Calculated properties

Sc7Hf12TiMo4N24 (space group P1), interstitial H
functional: r2SCAN meta-GGA
binding energy of one added H atom: -1.66 eV
volume that one added H atom takes up: 4.0 Å³
change of the cell's net moment with one H atom added: 0.00 μB

Zr5Al3C (space group P63/mcm), hydrogen interstitial defect
functional: DFT (PBEsol)
binding energy of one added H atom: 0.68 eV
volume that one added H atom takes up: 1.6 Å³
change of the cell's net moment with one H atom added: 0.00 μB